Formula	Space group	Theory	Density of electronic states at ε_F [per eV per atom]
Zr2Ni2Cu2GaAl	P-4m2	r2SCAN meta-GGA	0.37
V₆Mn₅Ga	Immm	r2SCAN meta-GGA	0.73
Y₄C₂Te	R3̄m	r²SCAN+rVV10	0.44
Y6AgGa5	Cmmm	r2SCAN meta-GGA	0.45